Simulation summary

We ran PBEsol on Si: the Si(001) surface with 1 B, 1 Ge and 1 Si added, structure f7d74c and found that its energy relative to the starting structure is 0.26 eV.